Computed values

r2SCAN predicts that X2-Y2SiO5 (space group C2/c) has a mean Bader basin volume (Y) of 12.7 Å³, a mean Bader basin volume (Si) of 2.8 Å³ and a mean Bader basin volume (O) of 15.8 Å³. r2SCAN predicts that A15 PtMo3 (space group Pm-3n) has a mean Bader basin volume (Mo) of 14.3 Å³ and a mean Bader basin volume (Pt) of 18.9 Å³. r2SCAN predicts that Yb2SrO4 (space group Pnma) has a mean Bader basin volume (Sr) of 16.0 Å³, a mean Bader basin volume (Yb) of 12.2 Å³ and a mean Bader basin volume (O) of 14.4 Å³. r2SCAN gives NaRaYB2O6 (space group R-3) a mean Bader basin volume (Na) of 9.9 Å³, a mean Bader basin volume (Ra) of 28.1 Å³, a mean Bader basin volume (Y) of 12.3 Å³, a mean Bader basin volume (B) of 1.7 Å³ and a mean Bader basin volume (O) of 16.9 Å³.